DFT results

crystal; space group; functional; remark; electron effective mass [m_e]
B4GaN3P2; R3m; revTPSS; doubtful: the gap is so narrow that the bands may be inverted; 0.42